DFT results

Ag2PrO4 (space group I41/a) was studied in GGA-PBE, where its density equals 7.16 g/cm³, its energy above competing phases equals -23 meV/atom and its states at Fermi level equals 0.55 per eV per atom.